Calculated properties

Pd₂CuSi₄ (No. 166) was studied in r²SCAN, where its cell volume per atom equals 15.2 Å3/atom.